Compound  Space group  Functional  Remark  Result
ScRh2Si  I4/mmm, No. 139  DFT (r2SCAN)  -  conventional cell volume 114.6 Å³; number of atoms in the cell 8
Pb3SnS3Se  R3m, No. 160  DFT (r2SCAN)  -  conventional cell volume (hexagonal axes) 643.4 Å³; number of formula units Z 3
CaHf3N4  R-3m  DFT (r2SCAN)  -  conventional cell volume (hexagonal axes, 24 atoms) 293.5 Å³
In3Al2NAs4  Imm2  DFT (PBEsol)  -  conventional cell volume (20 atoms) 453.6 Å³
Zr6CCl12  R-3  DFT (r2SCAN)  -  conventional cell volume (hexagonal axes, Z = 3) 1330 Å³
LaPdBi  F-43m  B3LYP  -  conventional cell volume 347.4 Å³; number of atoms in the cell 12; volume per atom 28.95 Å³
AuCuCoSn  P3m1, No. 156  vdW-DF3-opt1  -  conventional cell volume 67.10 Å³; number of formula units Z 1
Ti3Pt2Zn  Pmma, No. 51  DFT (r2SCAN)  -  conventional cell volume (Z = 2) 184.4 Å³
La2AuGe  Amm2, No. 38  rMS-RPBEl  -  conventional cell volume 220.2 Å³; number of atoms in the cell 8; volume per atom 27.53 Å³
MgHfSb  P4/nmm, No. 129  PET-MAD-S 1.6 (machine-learned potential)  -  conventional cell volume (6 atoms) 136.1 Å³
CrRu2  I4/mmm  DFT (PBEsol)  -  conventional cell volume (6 atoms) 76.57 Å³
SnGe3  Cmcm  PET-OMat-S (machine-learned potential)  -  conventional cell volume 432.2 Å³; number of atoms in the cell 16
Na2HgF4  I4_1/amd, No. 141  r2SCAN+rVV10  -  conventional cell volume 368.2 Å³; number of atoms in the cell 28
Cs2BaPbBr6  P4/mmm  DFT (PBE)  -  conventional cell volume (10 atoms) 472.3 Å³
AgCuO  Cmme, No. 67  PBE+U  doubtful: it relaxed to a cell whose proportions differ from the given one's by over 8%  conventional cell volume 191.0 Å³; number of atoms in the cell 12; volume per atom 15.91 Å³
Ge2Si2O7  P2_1, No. 4  DFT (r2SCAN)  -  conventional cell volume 335.7 Å³; number of formula units Z 2